Calculated properties

| crystal | symmetry | method | result |
|---|---|---|---|
| cubic CrCu3 | Pm-3m, no. 221 | r2SCAN | N(E) within ~0.4 eV of E_F 0.375 states/eV per atom; highest zone-center phonon frequency of the computed cell 264.9 cm^-1; highest spin magnetic moment among all atomic sites 3.630 μ_B |
| hexagonal TaCoB4 | P6/mmm, no. 191 | r2SCAN | bulk resistivity times mean free path along the axis where the product is largest 31.6 ×10⁻¹⁶ Ω m² |